DFT results

DFT-r2SCAN run on Al1 Ni1 Ru1 Sc1 (#47) finished: formation energy from the elements = -0.67 eV/atom
DFT-r2SCAN run on Mg3 Se4 Sn1 (#123), with the lattice vectors of Mg3SnS4 finished: average nearest-neighbor distance ⟨d_NN⟩ = 2.618 Å, ⟨d_NN⟩ (Se site, 6-fold coordination) = 2.700 Å